Calculated properties

sodium yttrium fluoride in P4/mmm by DFT (r2SCAN) => effective mass of electrons in the (001) plane 0.72 m_0, effective electron mass in the c direction 0.83 m_0